Crystal	Space group	Theory	Average partial charge on copper by Bader partitioning [e]	Average partial charge on arsenic by Bader partitioning [e]
hexagonal copper arsenide CuAs	P63/mmc, No. 194	r²SCAN	0.22	-0.22